Within OFR2, trigonal MoCrSi4C6 [No. 156] (remark: another spin order may be lower) is found to have a total spin moment of 2.01 μB/formula unit.
PdCoIn2 [Fm-3m] was studied in HSE12s (remark: another spin order may be lower), where its magnetic moment equals 1.79 μB per formula unit.
Within r2SCAN, HgAlCrS4 [Imma] is found to have a magnetic moment of 0.00 μB/formula unit.
Within r2SCAN, cubic SnSc3N [No. 221] is found to have a magnetic moment per formula unit of 0.00 μB.
Within r2SCAN+U, tetragonal IrMnSr2O6 [No. 87] is found to have a magnetic moment of 2.0 μB/formula unit.
Within PBE, Y2GeTe [I41/amd] is found to have a net magnetisation per formula unit of 0.00 μ_B.
Within OFR2, rhombohedral CrFrSe2 [No. 166] (remark: another spin order may be lower) is found to have a total magnetic moment of 3.0 μB/formula unit.
Within r2SCAN, La3NbO7 [Cmcm] is found to have a magnetic moment per formula unit of 0.00 μB.
cubic PbHgNa2 [No. 225] was studied in r2SCAN+rVV10, where its total spin moment equals 0.00 μB/formula unit.
cubic InPtNiRu [No. 216] was studied in PBEsol (remark: another spin order may be lower), where its total magnetic moment per formula unit equals 1.48 μB.
1T-vanadium(IV) selenide [No. 164] was studied in HSE06 (remark: in its own antiferromagnetic order), where its magnetic moment equals 0.00 μB per formula unit.
Within r2SCAN+U, monoclinic Ti2F5 [No. 15] is found to have a total magnetic moment per formula unit of 3.00 μB.
tetragonal Cd2AsI [No. 122] was studied in r2SCAN+rVV10, where its total spin moment equals 0.00 μB/formula unit.
Within r2SCAN+rVV10, orthorhombic Si2CO2 [No. 36] is found to have a total magnetic moment of 0.00 μB/formula unit.
FeCN3H6S2 [P-1] was studied in r2SCAN+rVV10, where its magnetic moment per formula unit equals 0.00 μB.
monoclinic SnNi4Ge3 [No. 11] was studied in r2SCAN, where its total spin moment per formula unit equals 0.00 μB.
orthorhombic Ni3Pd [No. 65] was studied in PBE (remark: another spin order may be lower), where its magnetic moment equals 2.30 μB/formula unit.
Bi2RuFeO6 [R3] was studied in r2SCAN (remark: another spin order may be lower), where its total spin moment equals 4.10 μB per formula unit.
orthorhombic Mn2NaF6 [No. 31] was studied in r2SCAN, where its total magnetic moment equals 9.0 μB/formula unit.
triclinic In3Ag4Li [No. 2] was studied in r2SCAN, where its total spin moment per formula unit equals 0.00 μB.
clinopyroxene magnesium metagermanate was studied in r2SCAN+rVV10, where its total magnetic moment equals 0.00 μB per formula unit.
Within r2SCAN+U, monoclinic Eu2CuS2O12H4 [No. 14] is found to have a magnetic moment of 13.00 μB per formula unit.
Within r2SCAN, orthorhombic NbCu2KSe4 [No. 40] is found to have a total spin moment of 0.00 μB per formula unit.
tetragonal GaZnSr2AsO3 [No. 129] was studied in r2SCAN, where its total magnetization equals 0.00 μB per formula unit.